Compound & Space group & Method & Result \\
\hline
Ca3 N2 Si2 & P2₁/m & DFT-r2SCAN & energy above the ground-state hull 87 meV per atom; E_coh per atom 4.57 eV/atom; electronic density of states at the Fermi level N(EF) 0.14 per eV per atom; band value of the electronic specific heat coefficient 2.24 mJ/(mol K²); density 2.62 g/cc \\
Ga2 Rh9 W1 & P4/mmm & DFT-r2SCAN & energy above the ground-state hull 39 meV per atom; E_coh per atom 5.53 eV/atom; electronic density of states at the Fermi level N(EF) 0.91 per eV per atom; band value of the electronic specific heat coefficient 25.8 mJ/(mol K²); density 12.43 g/cc; DFT+SOC formation energy -0.307 eV/atom \\
SrTiTaIr2 & I-4m2 & DFT-r2SCAN & energy above the ground-state hull 20 meV per atom; E_coh per atom 6.38 eV/atom; electronic density of states at the Fermi level N(EF) 0.69 per eV per atom; band value of the electronic specific heat coefficient 8.10 mJ/(mol K²); density 11.23 g/cc; DFT+SOC formation energy -0.644 eV/atom \\
Al2 La8 Sn1 & Immm & DFT-r2SCAN & energy above the ground-state hull 86 meV per atom; E_coh per atom 4.11 eV/atom; electronic density of states at the Fermi level N(EF) 1.10 per eV per atom; band value of the electronic specific heat coefficient 28.5 mJ/(mol K²); density 6.07 g/cc; DFT+SOC formation energy -0.303 eV/atom \\
Cr3 Se8 & R3̄ & DFT-r2SCAN & energy above the ground-state hull 31 meV per atom; E_coh per atom 3.33 eV/atom; electronic density of states at the Fermi level N(EF) 0.03 per eV per atom; band value of the electronic specific heat coefficient 0.7 mJ/(mol K²); density 5.68 g/cc \\
Mo1 Pt4 V1 & Pmmm & DFT-r2SCAN & energy above the ground-state hull 0.0 meV per atom; E_coh per atom 6.01 eV/atom; electronic density of states at the Fermi level N(EF) 0.50 per eV per atom; band value of the electronic specific heat coefficient 7.08 mJ/(mol K²); density 17.28 g/cc; DFT+SOC formation energy -0.486 eV/atom \\
NiRhCu6 & Amm2 & DFT-r2SCAN & energy above the ground-state hull 35 meV per atom; E_coh per atom 4.15 eV/atom; electronic density of states at the Fermi level N(EF) 0.48 per eV per atom; band value of the electronic specific heat coefficient 9.12 mJ/(mol K²); density 9.64 g/cc \\
Ag1 Au2 Pt1 & Cm & DFT-r2SCAN & energy above the ground-state hull 24 meV per atom; E_coh per atom 3.88 eV/atom; electronic density of states at the Fermi level N(EF) 0.34 per eV per atom; band value of the electronic specific heat coefficient 3.24 mJ/(mol K²); density 17.24 g/cc; DFT+SOC formation energy -0.025 eV/atom \\